AlAu2CaSi (I-4m2, tetragonal) by DFT (r2SCAN) -> ħω_p 5.85 eV, square root of the mean-square Fermi velocity 8.36 ×10⁵ m/s, λ × ρ_0 12.5 ×10⁻¹⁶ Ω m², ω_p,min 5.27 eV, largest principal value of ω_p 6.11 eV, resistivity scaling figure of merit ρλ for the best axis 11.3 ×10⁻¹⁶ Ω m²
Pd6BP (R-3, rhombohedral) by DFT (r2SCAN) -> ħω_p 3.28 eV, square root of the mean-square Fermi velocity 3.44 ×10⁵ m/s, λ × ρ_0 18.5 ×10⁻¹⁶ Ω m², ω_p,min 3.25 eV, largest principal value of ω_p 3.29 eV, resistivity scaling figure of merit ρλ for the best axis 17.7 ×10⁻¹⁶ Ω m²
LaIr (P63/mmc) by DFT (r2SCAN) -> ħω_p 3.33 eV, square root of the mean-square Fermi velocity 5.50 ×10⁵ m/s, λ × ρ_0 26.6 ×10⁻¹⁶ Ω m², ω_p,min 3.19 eV, largest principal value of ω_p 3.58 eV, resistivity scaling figure of merit ρλ for the best axis 23.6 ×10⁻¹⁶ Ω m²
Ni14CrV (P4/mmm, tetragonal) by DFT (r2SCAN) -> ħω_p 3.05 eV, square root of the mean-square Fermi velocity 1.73 ×10⁵ m/s, λ × ρ_0 11.4 ×10⁻¹⁶ Ω m², ω_p,min 2.58 eV, largest principal value of ω_p 3.26 eV, resistivity scaling figure of merit ρλ for the best axis 10.4 ×10⁻¹⁶ Ω m²